First-principles data

[PBEsol with the coupling to phonons] Nb2MoSe (P4/nmm): Sommerfeld coefficient = 12.32 mJ/(mol K²)
[PBEsol with the coupling to phonons] ZrTaC2 (R-3m): Sommerfeld coefficient = 4.04 mJ/(mol K²)
[PBEsol with the coupling to phonons] BiSc2O2 (I4/mmm): Sommerfeld coefficient = 2.05 mJ/(mol K²)